First-principles data

Pd2Pb [P63/mmc], biaxial ε∥ = -2%, (0001) plane | EAM (force field) | volume 19.0 Å³ per atom
Sr2OTe [Cmcm] | PBEsol | volume 27.5 Å³ per atom
Rb2LaThS4 [P2/m] | r²SCAN+rVV10 | mean Bader basin volume (Rb) 27.8 Å³ | mean Bader basin volume (La) 22.2 Å³ | mean Bader basin volume (Th) 22.4 Å³ | mean Bader basin volume (S) 33.4 Å³
K5Y2Si4O13F [P21/m] | r²SCAN+SOC | valence spin splitting 0.00 meV | valence spin splitting coefficient α 0.00 eV Å | conduction spin splitting 0.00 meV | conduction spin splitting coefficient α 0.00 eV Å
ZrRhSn [P-62c] | r2SCAN | rms displacement along one axis at 0 K (Zr) 0.038 Å | rms displacement along one axis at 0 K (Rh) 0.036 Å | rms displacement along one axis at 0 K (Sn) 0.034 Å
La4Ag3Zn [P4/mmm], under an applied pressure of 8 GPa | HSE06 | volume 24.7 Å³ per atom
Ag3MoI2Br6 [C2/m] | r²SCAN+U+rVV10 | site moments (Mo) 2.20 μB | site moments (I) -0.18 μB
Mg3Ni2In4 [C2/m] | r2SCAN | states at the Fermi level per eV per atom of its element (Ni 3d) 0.56 | states at the Fermi level per eV per atom of its element (In 5s) 0.083 | states at the Fermi level per eV per atom of its element (In 5p) 0.39
monolayer CaI2 stacked on monolayer MoSSe | r²SCAN+rVV10 with HSE06 band edges | electron barrier from the lower sheet into the upper 1.20 eV
HgMnF6 [R-3] | r²SCAN+U | field gradient's asymmetry (Mn) 0.00 | field gradient Vzz (F) 14.9 ×10²¹ V/m² | field gradient's asymmetry (F) 0.33
PdHF6 [C2/m], neutral F monovacancy (2-fold site), 32-atom simulation cell | PBEsol+DMFT | largest lasting moment of a d shell in the paramagnet 0.679 μB | largest instantaneous moment of a d shell 1.353 μB
Pb3CdSnTe5 [R3m] | PBEsol (remark: doubtful: the gap is so narrow that the bands may be inverted) | hole mass (harmonic mean over directions) 0.173 m_e
NaBaCeCl6 [P-31c] | HSE06 | theoretical least direct gap 4.84 eV
Pa-3 PdSb2(100) on Pnma SrH2(001) | r²SCAN+rVV10 (remark: this method failed a lab check: work of separation) | work of separation 0.760 J/m²
RhPtGe(1 1 0) surface [F-43m], 8.1 Å thick layer | r²SCAN+SOC | density of states within about 0.2 eV of the Fermi level 0.482 states/eV per atom
Sc8AsP3Se4 [R-3m] | HSE06 | volume 19.6 Å³ per atom
LaVF5 [C2/c] | r²SCAN+U and HSE06 | static dielectric constant 6.5
YZnSn2 [P4/nmm] | r2SCAN | resistivity times mean free path along worst axis 23.6 ×10⁻¹⁶ Ω m²
Zn3BeS4 [R3m] | r2SCAN (remark: signs depend on the cell's orientation) | ions' part of the Pockels coefficient (r33) 0.23 pm/V | ions' part of the Pockels coefficient (r22) 0.08 pm/V | ions' part of the Pockels coefficient (r51) -0.08 pm/V | ions' part of the Pockels coefficient (r13) -0.04 pm/V
WCrAl2 [P4mm] | r2SCAN | colour CIELAB (L*) 77 | colour CIELAB (a*) -1 | colour CIELAB (b*) -6 | colour CIELAB (C*) 6
NbVFe4 [F-43m] | r2SCAN | site moments (Nb) -0.74 μB | site moments (V) -2.05 μB | site moments (Fe) 2.28 μB
Na4OsH6 [R-3c], at 300 K | r2SCAN | lattice thermal conductivity (c) 3.7 W/(m K)
Y12Fe2Ni2CuPb [Immm] | r2SCAN | largest atomic moment 2.08 μB | magnetisation 0.00 T | size of the spin polarisation at Fermi level 0.00 % | lead of parallel spins over the best other order -15 meV per magnetic atom
Ti3NbAl2C2 [P3m1] | r2SCAN | mean Bader charge (Ti) 1.45 e | mean Bader charge (Nb) 1.03 e | mean Bader charge (Al) -0.69 e | mean Bader charge (C) -2.00 e